Calculated properties

crystal, symmetry, functional, result
Be2FrBO3F2, "R32, rhombohedral", M06-SX, "volume of the conventional unit cell (hexagonal axes, Z = 3) 376.1 Å³"
Pd2InAl, P4/mmm, DFT-r2SCAN, volume of the conventional unit cell (4 atoms) 63.34 Å³
defect chalcopyrite Al2CdS4, -, PET-MAD-S 1.6 (machine-learned potential), volume of the conventional unit cell 318.1 Å³; number of atoms in the cell 14; volume per atom 22.72 Å³
ZrPb2GeO6, "Pmm2, orthorhombic", SevenNet-0+D3(BJ) (machine-learned potential), volume of the conventional unit cell (10 atoms) 139.5 Å³
ordered In1.5Al0.5NP, "Cm, monoclinic", DFT-PBEsol, volume of the conventional unit cell 301.4 Å³; number of atoms in the cell 16; volume per atom 18.84 Å³
Tl4PoSe5, I4/m, r²SCAN+rVV10, volume of the conventional unit cell (Z = 2) 557.8 Å³
Ge5Se3Te2, R-3m, MACE-MPA-0 (machine-learned potential), volume of the conventional unit cell (hexagonal axes) 728.9 Å³; number of atoms in the cell 30
FeSi, "Pm-3m, cubic", DFT (LDA), volume of the conventional unit cell (Z = 1) 20.08 Å³
CO2, "C2221, orthorhombic", DFT-PBE, volume of the conventional unit cell (Z = 8) 195.4 Å³; volume per atom 8.143 Å³
ordered Ta0.5Nb0.5O2, "Cmmm, orthorhombic", SevenNet-l3i5 (machine-learned potential), volume of the conventional unit cell (12 atoms) 146.2 Å³
Cd4S3O, "Cm, monoclinic", PET-OMAD-S (machine-learned potential), volume of the conventional unit cell (16 atoms) 356.7 Å³
t-Se, -, PET-MAD-S 1.6+D3(BJ) (machine-learned potential), volume of the conventional unit cell (3 atoms) 82.43 Å³; volume per atom 27.48 Å³
Al6As5Sb, "Pm, monoclinic", DFT-r2SCAN, volume of the conventional unit cell (Z = 1) 286.9 Å³
zinc-blende SiSn, -, DFT-r2SCAN, volume of the conventional unit cell 217.6 Å³; number of formula units Z 4
Ga2InY2As5, "I4mm, tetragonal", DFT-r2SCAN, volume of the conventional unit cell (Z = 2) 447.6 Å³; volume per atom 22.38 Å³
CrMg2N3, "C2/c, monoclinic", DFT-r2SCAN, volume of the conventional unit cell 263.9 Å³; number of formula units Z 4
GaNiSrGe2, "I4mm, tetragonal", AM05, volume of the conventional unit cell 187.0 Å³; number of formula units Z 2
NaBaO, P4/nmm, DFT-r2SCAN, volume of the conventional unit cell (6 atoms) 149.4 Å³; volume per atom 24.90 Å³
β-SiC, -, DFT-PBEsol, volume of the conventional unit cell 83.28 Å³; number of formula units Z 4; volume per atom 10.41 Å³
MoNi3, Pmmn, DFT-PBEsol, volume of the conventional unit cell (Z = 2) 91.39 Å³
Nb4P3N, "Imm2, orthorhombic", r²SCAN+rVV10, volume of the conventional unit cell 232.8 Å³; number of atoms in the cell 16
Rh2InCu3O6, "C2/m, monoclinic", DFT-PBEsol, volume of the conventional unit cell (Z = 2) 293.1 Å³
VZnBaO4, "I4mm, tetragonal", PET-OMat-S (machine-learned potential), volume of the conventional unit cell (14 atoms) 211.8 Å³; volume per atom 15.13 Å³
Cd3HgS2Te2, Pmm2, Stillinger-Weber (force field), volume of the conventional unit cell 233.0 Å³; number of atoms in the cell 8